DFT results

We ran PET-MAD-S 1.6 (machine-learned potential) on hexagonal La2O3 (P-3m1) and found that its unit-cell volume is 81.49 Å³ and its number of formula units Z is 1.
When Ba2AgSbO6 (I4/m) is calculated with SevenNet-0+D3(BJ) (machine-learned potential), the unit cell volume (20 atoms) is 297.5 Å³.
We ran r2SCAN meta-GGA on Sc2TiSi (P42/n) and found that its conventional cell volume (32 atoms) is 637.4 Å³.
We ran DFT (PBEsol) on NaMg2InSe4 (Ama2) and found that its cell volume is 897.8 Å³ and its number of atoms in the cell is 32.
We ran HISS+SOC on NbAl2 (P6/mmm) and found that its volume of the unit cell is 48.02 Å³, its number of atoms in the cell is 3 and its volume per atom is 16.01 Å³.
We ran rVV10 on C4H12I6O4Ta2 (P-1) and found that its cell volume is 478.0 Å³ and its number of atoms in the cell is 28.
When Ag2GaBSe4 (Ama2) is calculated with SevenNet-0 (machine-learned potential), the cell volume is 727.9 Å³ and the number of atoms in the cell is 32.
When Pd3In (Pm-3m) is calculated with HSE06 hybrid DFT, the unit-cell volume (4 atoms) is 64.19 Å³.
When V2GaC MAX phase is calculated with r2SCAN+rVV10, the volume of the unit cell (Z = 2) is 93.53 Å³.
We ran r2SCAN meta-GGA on Sr2Co3RuGe4 (P-4m2) and found that its unit cell volume is 182.1 Å³, its number of atoms in the cell is 10 and its volume per atom is 18.21 Å³.
We ran r2SCAN+rVV10 on K2Tb2ZrS6 (C2/m) and found that its cell volume V (Z = 2) is 587.4 Å³.
We ran r2SCAN meta-GGA on Pt2NiSn (P4/mmm) and found that its volume of the unit cell (Z = 1) is 60.81 Å³ and its volume per atom is 15.20 Å³.